First-principles data

Calculations on orthorhombic barium hypophosphite [Ccce] with r2SCAN+rVV10 yield a maximum phonon wavenumber of 2433 cm⁻¹. Calculations on rhombohedral TiAg2Cl6 [R-3] (in the Ag2ZrCl6 lattice) with rev-vdW-DF2 yield a C33 of 31.97 GPa, a C44 of 5.02 GPa and a Voigt-Reuss-Hill Poisson ratio ν_VRH of 0.341. With r2SCAN with spin–orbit coupling, we obtain for conduction-band electrons in rhombohedral gallium sesquisulfide [R-3m] (remark: The undoped crystal's own electrons and holes change the coefficient by 10 μV/K or more up to 10¹⁸ per cm³ at 600 K and up to 10¹⁹ at 900 K, and the second set's often at heavier doping and lower temperature too. Those values hang on the gap, and on giving electrons and holes the same relaxation time. r2SCAN usually makes a gap too narrow) a Seebeck coefficient at 600 K and a carrier concentration of 1e+18 cm⁻³ of -361 μV/K, a Seebeck coefficient at 600 K and a carrier concentration of 1e+19 cm⁻³ of -323 μV/K, a Seebeck coefficient at 600 K and a carrier concentration of 1e+20 cm⁻³ of -149 μV/K and a Seebeck coefficient at 600 K and a carrier concentration of 1e+21 cm⁻³ of -51 μV/K. Calculations on monoclinic PaRb2Po3 [C2/m] with r2SCAN+rVV10 shifted to the HSE06 gap yield a long-wavelength index of refraction of 2.32, a high-frequency dielectric constant ε∞ of 5.37, an index of refraction n for 589 nm light of 2.47, a zero-frequency electronic birefringence Δn(0) of 0.108, an optical birefringence at 589 nm of 0.154 and a threshold energy for direct absorption of 1 per micrometer of 2.96 eV. With HSE06 hybrid DFT, we obtain for CsLiGa2S2Br4 [P1] a theoretical energy band gap of 4.34 eV. Calculations on Gd2Ru2Ir3B4 [Fmmm] with r2SCAN meta-GGA yield a ρλ along the worst axis of 20.5 ×10⁻¹⁶ Ω m² and a transport spin polarisation of 10 %. Calculations on tetragonal Hf2La2O5Te2 [I4/mmm] with HSE06 hybrid DFT yield a theoretical band gap of the monolayer of 2.48 eV. With r2SCAN+rVV10, we obtain for monoclinic SiC2O4 [C2/c] (remark: doubtful) a hole eff. mass (directional harmonic avg.) of 3.126 mₑ. With r2SCAN meta-GGA, we obtain for tetragonal Al2Pt2NiFeTi2 [P-4m2] an intraband plasma frequency of 3.43 eV, an rms electron group velocity at EF of 3.53 ×10⁵ m/s, a λ × ρ0 of 15.3 ×10⁻¹⁶ Ω m², an ωp,min of 3.41 eV, a highest plasma frequency ωp in any direction of 3.47 eV and a ρλ along the most favorable axis of 14.9 ×10⁻¹⁶ Ω m². Calculations on FeIr5 [Cmmm] with r2SCAN meta-GGA yield a log-log slope of magnetic moment versus volume of 0.94 and an incompressibility K of 325 GPa. With r2SCAN+rVV10, we obtain for trigonal PaHgAgBr6 [P-31c] a theoretical minimum direct energy gap of 1.08 eV and a theoretical band gap including spin-orbit coupling of 0.94 eV. With HSE06 hybrid DFT, we obtain for tetragonal GaCd2CuS4 [I-42m] (ε_[001] = -1.5%, uniaxial) a conduction-band effective mass of 0.18 mₑ. Calculations on TiSb2(110) on an AlN(10-10) substrate, coincidence cell 2 with r2SCAN+rVV10 with HSE06 band edges (remark: this method failed a lab check: a barrier's change between two metals on one substrate) yield a Schottky barrier to the conduction band of 2.59 eV and a Schottky barrier to the valence band of 3.06 eV. With r2SCAN meta-GGA, we obtain for hexagonal Ta4AmO11 [P6322] a formation energy from the elements of -3.17 eV/atom. Calculations on monoclinic Rh2Y2Si [C2/c] with r2SCAN meta-GGA yield an absorption cross section per unit volume of a small sphere in water from 400 to 700 nm of 16 μm²/μm³ and an absorption cross section per unit volume of a small sphere in water from 700 to 1350 nm of 5.0 μm²/μm³. Calculations on monoclinic Zr2HfCl6 [Cm] with r2SCAN+rVV10 yield a net magnetization of 0.00 μ_B/atom.